When LaInSe3 [Pnma, orthorhombic] is calculated with HSE, the electron effective mass m* is 0.44 m₀.

We ran r²SCAN on Ti4Co2Al5 [P2/m, monoclinic] and found that its maximum spin moment within an atomic sphere is 0.74 Bohr magnetons.

When Tl2CeDySe4 [P2/m, monoclinic] is calculated with r2SCAN+rVV10, the electron effective mass m* is 8.50 m₀.

When CuAg2 [I4/mmm, tetragonal] is calculated with r²SCAN, the copper 3d occupation number per atom is 9.8, the occupied Cu 3d band center relative to the Fermi level is -2.86 eV, the silver 4d occupation number per atom is 9.9 and the occupied Ag 4d band center relative to the Fermi level is -4.82 eV.

We ran r²SCAN on La3RhIrPdSn3 [P-6, hexagonal] and found that its L* is 76, its colour parameter a* is 4, its yellowness (b*) is 2 and its CIELAB chroma C* is 4.

When Mo4GeC2Sb [P-6m2, hexagonal] is calculated with GGA-PBEsol, the DOS within ~0.2 eV of E_F is 0.537 states/eV per atom.

Experimentally, Er2S3 (P21/m) has a band gap of 2.58 eV (monoclinic, single crystal). When delta-Er2S3 [P21/m, monoclinic] (single point on the r2SCAN geometry) is calculated with DD-RSH-CAM (remark: 4f levels left out), the theoretical direct band gap is 2.67 eV.

We ran r2SCAN+rVV10 on Ba2PtAl [R3m, rhombohedral] and found that its mass density is 5.56 g/cm^3.

When Al0.125Ga0.875As/Al0.9375Ga0.0625As on GaAs0.8125Sb0.1875(001) is calculated with HSE06 + spin-orbit coupling, the conduction band offset of Al0.9375Ga0.0625As with respect to Al0.125Ga0.875As is 0.157 eV, the valence band offset of Al0.125Ga0.875As with respect to Al0.9375Ga0.0625As is 0.489 eV, the theoretical E_g(Al0.125Ga0.875As) is 1.231 eV and the theoretical E_g(Al0.9375Ga0.0625As) is 1.877 eV.

When Ca3La2 [R-3m, rhombohedral] (at 4 gigapascals) is calculated with GGA-PBEsol, the DOS within ~0.2 eV of E_F is 1.389 states/eV per atom.

We ran r²SCAN on SrLa2Sn2 [P4/mbm, tetragonal] and found that its mean atoms-in-molecules (AIM) charge on La is 1.16 e and its mean atoms-in-molecules (AIM) charge on Sn is -1.64 e.

We ran r2SCAN + spin-orbit coupling on holes in CaAlB3O7 [Cmme] and found that its thermopower at 900 K for a doping level of 1e+18 cm⁻³ is 841 μV/K, its thermopower at 900 K for a doping level of 1e+19 cm⁻³ is 642 μV/K, its thermopower at 900 K for a doping level of 1e+20 cm⁻³ is 444 μV/K and its thermopower at 900 K for a doping level of 1e+21 cm⁻³ is 246 μV/K.

We ran r²SCAN on HfZrSnC [P63mc, hexagonal] and found that its mean atoms-in-molecules (AIM) charge on Hf is 1.66 e, its mean atoms-in-molecules (AIM) charge on Zr is 1.58 e, its mean atoms-in-molecules (AIM) charge on Sn is -1.00 e and its mean atoms-in-molecules (AIM) charge on C is -2.25 e.

When Sc3HfFePd3Sb4 [R3m] (double counting: fixed, bands: pbesol, kelvin: 600) is calculated with PBEsol+DMFT at 600 K with a fixed double counting, paramagnetic, the PM-state E_gap (DMFT) is 0.0 eV, the correlation-induced mass enhancement calculated with DMFT is 1.88, the coefficient of the T-linear electronic heat capacity per formula unit in DMFT is 32.0 mJ/(mol K²), the largest long-lived local moment of the paramagnet along a single axis from dynamical mean-field theory is 1.01 Bohr magnetons and the largest single-axis instantaneous local moment from dynamical mean-field theory is 1.88 Bohr magnetons.

We ran r2SCAN+rVV10 on K3U2Se6 [R-3c] and found that its formation energy from the elements is -1.52 eV/atom.

We ran r2SCAN+rVV10 on cubic CoAl(110) on a proustite Ag3AsS3(11-20) substrate and found that its d_min (film–substrate) is 2.16 Å and its interface dipole (ID) is 0.343 eV.

When Sc5Sn2Sb [I4/mcm, tetragonal] is calculated with r²SCAN, the Sb magnetic moment is -0.05 Bohr magnetons.

When Co2BO3F [R-3c, rhombohedral] is calculated with GGA-PBEsol (remark: not the ground state), the formation energy from the elements is -1.43 eV/atom.

When an Ag2PdF4(101) slab [I4/mmm, tetragonal] (terminated by AgF2 over Pd, from the bulk band edges) is calculated with HSE, the surface electron affinity χ is 4.15 eV.

We ran r2SCAN+rVV10 on Tl3PuBr2Cl6 [C2/m, monoclinic] and found that its shortest Pu–Cl bond length is 2.63 Å, its shortest Tl–Br bond length is 2.71 Å and its shortest Tl–Cl bond length is 2.89 Å.

We ran r2SCAN+U+rVV10 shifted to the HSE06 gap on NaMnBr3 [Ama2, orthorhombic] and found that its direct optical absorption onset E_onset at 1 μm⁻¹ is 5.00 eV, its theoretical absorption threshold measured from the band-gap energy is 0.11 eV, its direct optical absorption onset E_onset at 10 μm⁻¹ is 5.37 eV, its direct-transition absorption coefficient α(589 nm) is 0.00 per μm and its η_max of an ideal 0.5 μm thick solar cell (direct transitions only) is 0.0 %.

We ran r2SCAN+rVV10 on cubic CaO(100) on a tetragonal Ba2OTe(001) substrate and found that its work of separation is 0.390 J m⁻², its d_min (film–substrate) is 3.04 Å and its interface dipole (ID) is -0.194 eV.

When Sr2Ru3O10 [P-1, triclinic] is calculated with r²SCAN, the mean atoms-in-molecules (AIM) charge on Sr is 1.69 e, the mean atoms-in-molecules (AIM) charge on Ru is 2.15 e and the mean atoms-in-molecules (AIM) charge on O is -0.98 e.

When K3TlPu2S6 [C2/m, monoclinic] is calculated with r2SCAN+rVV10, the fully spin-polarised energy range at the top of the valence band is 0.11 eV and the energy of the other spin channel's band edge above the conduction band minimum is 1.34 eV.